With vdW-DF-cx, we obtain for In (I41/amd) a unit cell volume of 110.1 Å³ and a number of atoms in the cell of 4.
Calculations on YCu<sub>2</sub>BiO<sub>2</sub>Se<sub>2</sub> (Cm) with SevenNet-0 (machine-learned potential) yield a unit cell volume (Z = 6) of 821.3 Å³.